Simulation summary

Formula	Space group	Functional	Result
SrYPt2As2	P63/mmc	DFT-r2SCAN	a-axis plasma energy 4.7 eV; ħω_p,c 1.4 eV
Hf4AlAs	I422	DFT-r2SCAN	a-axis plasma energy 2.5 eV; ħω_p,c 3.5 eV
Y$_4$ZnTe$_3$	#65	PBEsol+SOC	a-axis plasma energy 2.8 eV; plasma energy ħω_p in the b direction 2.4 eV; ħω_p,c 2.2 eV
Ca2Ni12As7	P-6	DFT-PBEsol	plasma frequency 2.5 eV; rms Fermi velocity 0.21 ×10⁶ m/s; total density of states at E$_F$ (spin up + spin down) 0.73 per eV per atom; dimensionless electron–phonon coupling (EPC) strength λ 0.43; transport electron-phonon coupling constant 0.45; phonon energy at which the cumulative transport electron-phonon coupling reaches half its total 14 meV
TiPdPtAu	#119	DFT-r2SCAN	plasma frequency 4.2 eV; rms Fermi velocity 0.54 ×10⁶ m/s; total density of states at E$_F$ (spin up + spin down) 0.37 per eV per atom; dimensionless electron–phonon coupling (EPC) strength λ 0.16; transport electron-phonon coupling constant 0.17; phonon energy at which the cumulative transport electron-phonon coupling reaches half its total 18 meV
MnAl3	I4/mmm	DFT-PBEsol	plasma frequency per spin channel 2.4 eV; density of states at the Fermi level per spin 0.19 per eV per atom; spin-resolved e–ph coupling parameter, either spin 0.32; electron–phonon transport coupling constant λ$_{tr}$ for carriers of either spin 0.33
RhPd$_4$Zn$_5$	#123	DFT-r2SCAN	plasma frequency 5.8 eV; rms Fermi velocity 0.84 ×10⁶ m/s; ħω_ln 9.7 meV; root-mean-square phonon energy ħω_2 weighted by electron–phonon coupling 15 meV; EPC constant λ × second moment of the phonon energy ⟨ω²⟩ 45 meV²; median phonon energy weighted by α²F(ω)/ω 12 meV
Ta$_3$B$_4$	#71	PBEsol+SOC	a-axis plasma energy 6.1 eV; plasma energy ħω_p in the b direction 5.7 eV; ħω_p,c 5.4 eV
WCoP$_2$	#194	PBEsol+SOC	a-axis plasma energy 4.1 eV; ħω_p,c 4.9 eV
CuSi	#71	DFT-r2SCAN	plasma frequency 6.6 eV; rms Fermi velocity 0.97 ×10⁶ m/s; total density of states at E$_F$ (spin up + spin down) 0.24 per eV per atom; dimensionless electron–phonon coupling (EPC) strength λ 0.30; transport electron-phonon coupling constant 0.30; phonon energy at which the cumulative transport electron-phonon coupling reaches half its total 20 meV
Ba$_3$Al$_2$Sn$_2$	#71	DFT-r2SCAN	plasma frequency 2.0 eV; rms Fermi velocity 0.39 ×10⁶ m/s; ħω_ln 12 meV; root-mean-square phonon energy ħω_2 weighted by electron–phonon coupling 15 meV; EPC constant λ × second moment of the phonon energy ⟨ω²⟩ 69 meV²; median phonon energy weighted by α²F(ω)/ω 12 meV